Calculated properties

| Formula | Symmetry | Case | Functional | Remark | Result |
|---|---|---|---|---|---|
| orthorhombic ordered GeSe0.5S0.5 | Pmc2_1 | Li at the Ge position | a hydrogen-like model (on r2SCAN+rVV10's band mass) | a hydrogen-like estimate | acceptor transition level relative to the valence band maximum 0.05 eV; deepest defect transition level, from the nearer of the VBM and CBM 0.05 eV |
| rhombohedral As4CaGd2Th | R-3m | - | r2SCAN+rVV10 | - | formation energy from the elements -1.62 eV per atom |
| YPtAs | P63/mmc | - | r2SCAN | - | mean atomic volume 20.2 Å3/atom |
| L12 Ni3Co | Pm-3m | - | PBEsol | - | mean atomic volume 10.4 Å3/atom |
| tetragonal FeSi2TiY2 | P-4m2 | - | r2SCAN | - | plasma energy ħω_p 2.04 eV; RMS Fermi velocity 2.27 ×10⁵ m/s; ħω_p,min 0.95 eV; largest principal plasma frequency 2.41 eV |
| KSr(CO3)F | P-6m2 | - | r2SCAN | signs depend on the cell's orientation | SHG coefficient d22 1.95 pm/V |
| hexagonal C2SnTa2Zr | P-6m2 | - | r2SCAN | - | elongation of the Wulff polyhedron 1; proportion of the equilibrium particle surface occupied by the dominant facet type 72 %; Wulff-shape surface energy Σγ_hkl A_hkl/ΣA_hkl 0.97 J/m^2 |
| trigonal CuF6Os | P-31c | - | r2SCAN+U | - | μ_Cu 0.22 μ_B; μ_Os 1.33 μ_B; μ_F 0.11 μ_B |